compound & symmetry & functional & result \\
\hline
trigonal Sr$_4$Ni$_3$O$_9$ & P321 & r²SCAN+U shifted to the HSE06 gap & refractive index at long wavelengths 2.23; electronic permittivity 4.98; refractive index at 589 nm 2.38; birefringence at long wavelengths 0.151; birefringence at 589 nm 0.199; Abbe number 8.9 \\
monoclinic Mg$_3$Mn$_2$Si$_4$O$_{14}$ & C2/c & r²SCAN+U shifted to the HSE06 gap & refractive index at long wavelengths 1.71; electronic permittivity 2.94; refractive index at 589 nm 1.74; birefringence at long wavelengths 0.050; birefringence at 589 nm 0.058; Abbe number 38 \\
monoclinic Tl$_5$InO$_4$ & C2/m & r²SCAN+rVV10 shifted to the HSE06 gap & refractive index at long wavelengths 3.04; electronic permittivity 9.22; refractive index at 589 nm 3.30; birefringence at long wavelengths 0.341; birefringence at 589 nm 0.181; onset of direct absorption at 1 per μm 1.29 eV \\
monoclinic K$_5$UO$_5$ & C2/m & r²SCAN+U shifted to the HSE06 gap & refractive index at long wavelengths 1.74; electronic permittivity 3.04; refractive index at 589 nm 1.78; birefringence at long wavelengths 0.055; birefringence at 589 nm 0.055; onset of direct absorption at 1 per μm 4.11 eV \\